Calculated properties

At the r2SCAN+rVV10 with HSE06 band edges level, substitutional neodymium on the platinum site in rubidium hexachloroplatinate (space group Fm3̄m) shows a 0–0 transition energy for electron capture starting from charge state 0 of 2.05 eV, a lattice relaxation energy for electron capture by the 0 charge state of 1.18 eV, an average phonon energy ⟨ħω⟩ for electron trapping at a defect of charge 0 of 21 meV, a lower limit of the Huang-Rhys parameter for electron capture at q = 0 of 56.8, a classical NMP barrier (e⁻ capture, initial charge state 0) of 0.16 eV and an emission peak energy for radiative electron capture in charge state 0 of 0.88 eV.